Simulation summary

| crystal | space group | theory | result |
|---|---|---|---|
| beta-AgI | - | PBEsol, with HSE06's band energies | momentum relaxation time of holes 18 fs; hole mobility along c, where the crystal is tetragonal, trigonal or hexagonal 30 cm²/(V s); hole mobility from full matrix elements, along the best axis 41 cm²/(V s); size of the Seebeck coefficient with 10¹⁸ holes per cm³, by that model 500 μV/K; holes' density-of-states mass on HSE06's bands 0.83 mₑ; electron mobility in the basal plane, where the crystal is tetragonal, trigonal or hexagonal 210 cm²/(V s) |
| zinc-blende MgSe | F-43m | PBEsol, with HSE06's band energies | momentum relaxation time of holes 13 fs; hole mobility from full matrix elements, along the best axis 17 cm²/(V s); size of the Seebeck coefficient with 10¹⁸ holes per cm³, by that model 540 μV/K; holes' density-of-states mass on HSE06's bands 2.11 mₑ; weighted electron mobility, the mobility times the density-of-states mass to the power 3/2 31 cm²/(V s); weighted hole mobility, the mobility times the density-of-states mass to the power 3/2 52 cm²/(V s) |